Compound & Symmetry & Theory & Result \\
\hline
Zr$_4$P$_3$O & Cmmm, orthorhombic & MACE-MPA-0 (machine-learned potential) & volume of the conventional unit cell 269.5 Å³; number of atoms in the cell 16; volume per atom 16.84 Å³ \\
AcS$_2$ & P2$_1$/c, monoclinic & r2SCAN+rVV10 & unit cell volume 303.5 Å³; number of atoms in the cell 12 \\
Na$_2$In$_2$SiGe$_3$O$_{12}$ & P1, triclinic & SevenNet-0 (machine-learned potential) & volume of the unit cell 257.6 Å³; number of atoms in the cell 20 \\
C$_4$Br$_4$S$_3$ & P-1, triclinic & HSE06+D3 & unit cell volume 552.7 Å³; number of atoms in the cell 22 \\
Y$_2$NiGe$_2$ & C2/m, monoclinic & r²SCAN & volume of the conventional unit cell (Z = 4) 394.4 Å³; volume per atom 19.72 Å³ \\
Fe6Ni5Cu & Cmmm & r²SCAN & unit cell volume 270.2 Å³; number of atoms in the cell 24 \\
InAl$_2$Cl$_7$ & C2, monoclinic & r²SCAN & cell volume (20 atoms) 612.2 Å³; volume per atom 30.61 Å³ \\
Mo$_7$Pt & P4/mmm, tetragonal & EAM (force field) & volume of the unit cell 125.3 Å³; number of atoms in the cell 8; volume per atom 15.66 Å³ \\
In2AlSb3 & P3m1 & r2SCAN+rVV10 & conventional cell volume 392.9 Å³; number of atoms in the cell 12; volume per atom 32.74 Å³ \\
Zn2AlNS2 & Cmc21 & GGA-PBEsol & volume of the conventional unit cell (24 atoms) 382.9 Å³; volume per atom 15.96 Å³ \\
MgBeSnPbP$_4$ & I-4, tetragonal & r²SCAN & unit cell volume 366.4 Å³; number of atoms in the cell 16 \\
CsCl-type YZn & - & GGA-PBE & unit cell volume (2 atoms) 45.96 Å³ \\
RhSn & P213 & r²SCAN & unit cell volume (8 atoms) 136.9 Å³ \\
Cd$_4$Nb$_2$O$_9$ & P-3c1, trigonal & r²SCAN & cell volume (30 atoms) 390.0 Å³ \\
VWN$_3$ & P6$_3$mc, hexagonal & r²SCAN & volume of the unit cell 108.7 Å³; number of atoms in the cell 10 \\
orthorhombic ZnSiN$_2$ & - & r²SCAN & cell volume (Z = 4) 164.7 Å³ \\